Computed values

full-Heusler Fe2NbAl (Fm-3m), (110) surface, no spin / r²SCAN / work function φ: 4.5 eV
niobium iron cobalt silicide (Nb2Fe2CoSi) (Cmcm, orthorhombic), (010) face / r²SCAN / work function φ: 4.2 eV
iron aluminum silicide (Fe3Al2Si4) (Cmcm, orthorhombic), (131) face, spin-paired calculation / r²SCAN / work function φ: 4.4 eV
(110) intermetallic NiCu4 surface (I4/m, tetragonal), film 4.0 angstroms in thickness / GGA-PBEsol / work function φ: 4.6 eV
MnIr3 (P63/mmc), (10-10) surface / r²SCAN / work function φ: 4.9 eV
Hf2Ni3Cu4 (C2/m), (001) surface, 18.1 Å film / r2SCAN+rVV10 / work function φ: 4.9 eV
intermetallic BaCaZn, slab cut parallel to the (110) plane, t ≈ 11 Å, outermost Ba atoms replaced with Eu / GGA-PBEsol / work function φ: 2.9 eV
(010) intermetallic Sr3Zn2In4 surface (C2/m, monoclinic), terminated by Sr3Zn2In4 over Sr3Zn2In4 / r²SCAN / work function φ: 3.6 eV
(101) intermetallic CrFe2Rh surface (I4/mmm, tetragonal), terminated by Cr over Fe / r²SCAN / work function φ: 3.6 eV
scandium hafnium nitride (ScHf5N4) (C2/m, monoclinic), (11-2) face / r²SCAN / work function φ: 3.2 eV
(100) intermetallic TaNbIn surface (I4mm, tetragonal), film 5.2 angstroms in thickness / N12 / work function φ: 3.2 eV
intermetallic MgAuIn, slab cut parallel to the (110) plane, t ≈ 9 Å, outermost Au atoms replaced with Hg / vdW-DF3-opt1 / work function φ: 4.3 eV
MgScCu2 (P63/mmc), (10-10) surface, 7.6 Å film / r2SCAN+rVV10 / work function φ: 3.9 eV
RuIn3 (P42/mnm), (001) surface, ending in half a plane of In over RuIn / r²SCAN / work function φ: 4.4 eV
(10-10) intermetallic SrMgAg2In2 surface (P-3m1, trigonal), film 12.3 angstroms in thickness / WC / work function φ: 3.9 eV
(11-20) intermetallic Sc2CuGa3 surface (P3m1, trigonal), film 8.4 angstroms in thickness / GGA-PBEsol / work function φ: 4.3 eV
(001) intermetallic MnSn3 surface (Cmce, orthorhombic), terminated by 4 Sn over Sn / r²SCAN / work function φ: 4.2 eV
(011) intermetallic Ba2SrPt surface (Pnna, orthorhombic), terminated by half a layer of Sr over Ba / r²SCAN / work function φ: 2.4 eV
(311) intermetallic IrSn2 surface (Cmce, orthorhombic) / r²SCAN / work function φ: 4.5 eV
(111) Heusler Co2TiGa surface, terminated by Co over Ga / r²SCAN / work function φ: 3.8 eV
Cu2CdSnSe3S (Cm), (110) surface, ending in half a plane of Se over Cd / r²SCAN / work function φ: 5.1 eV
AuAg4 (I4/mmm), (101) surface, 8.5 Å film / r²SCAN / work function φ: 4.2 eV
(11-20) Ta2Nb2CN3 surface (P-3m1, trigonal), film 6.1 angstroms in thickness / r2SCAN+SOC / work function φ: 3.8 eV
(100) inverse perovskite Ba3PbO surface (Pm-3m, cubic), terminated by BaPb over Ba2O / r2SCAN+rVV10 / work function φ: 3.0 eV